DFT results

Task: estimate the r²SCAN result for Ca2PtN2 (space group I4/mmm, tetragonal).
Answer: unit cell volume 160.8 Å³ and number of atoms in the cell 10

Q: What does r²SCAN+rVV10 give for Bi2GaAsTe6 (space group R3, rhombohedral)?
A: The unit cell volume (hexagonal axes, Z = 3) is 1015 Å³.

Q: What does HSE06 give for PdInSn (space group P42/mmc, tetragonal)?
A: The unit cell volume is 133.1 Å³ and the number of atoms in the cell is 6.

Task: estimate the r²SCAN result for ErCoGa5 (space group P4/mmm, tetragonal).
Answer: unit cell volume (7 atoms) 116.5 Å³